Simulation summary

crystal & symmetry & method & remark & result \\
\hline
PtNiFe$_{6}$N$_{2}$ & I4/mmm & BEEF-vdW & another spin order may be lower & total magnetic moment 16.30 μB per formula unit \\
AlFe$_{10}$B$_{3}$ & Fm$\bar{3}$m & r2SCAN & - & magnetic moment 23.43 μB per formula unit \\
CsIrSe2 & P-3m1 & r2SCAN & - & total magnetic moment 0.00 μB per formula unit \\
MnMg$_{6}$As$_{2}$ & P$\bar{6}$2m & PBEsol & another spin order may be lower & magnetic moment 3.60 μB/formula unit \\
AgMnF4 & P-1 & r²SCAN+rVV10 & the magnetic order is undecided & magnetic moment 4.00 μB/formula unit \\
manganese diboride & P6/mmm & r²SCAN+rVV10 & not the ground state & magnetic moment 2.79 μB per formula unit \\
Ca$_{2}$Ba$_{2}$P$_{2}$O & I4/mmm & r²SCAN+rVV10 & - & total spin moment 0.00 μB per formula unit \\
Ni2Pt & Cmcm & r2SCAN & - & magnetic moment 1.99 μB per formula unit \\
Mo2P & P21/m & r2SCAN & - & magnetic moment 0.00 μB/formula unit \\
IrCo$_{14}$Fe & Amm2 & r2SCAN & - & total magnetization 28.65 μB per formula unit \\
GaAuS$_{2}$ & P3m1 & r2SCAN & - & magnetic moment per formula unit 0.00 μB \\
Np$_{3}$HgTl$_{2}$O$_{12}$ & C2/m & r2SCAN & - & magnetic moment 1.00 μB/formula unit \\